First-principles data

Task: estimate the r²SCAN result for BaAl2Ge2 (I4/mmm).
Answer: unscreened Drude ħω_p 2.09 eV, minimum unscreened plasma energy over polarizations 1.86 eV, lowest bulk plasmon energy 12.19 eV, opaque-surface solar absorptance α_sol 58 %, fraction of daylight transmitted by a 10-nm-thick film 26 % and width of the hyperbolic region 0.00 eV

Task: estimate the r2SCAN+rVV10 result for monoclinic tantalum trisulfide (P21/m).
Answer: C44 40.5 GPa, C55 27.6 GPa, C66 23.7 GPa, C15 4.6 GPa, C25 6.7 GPa and C35 12.5 GPa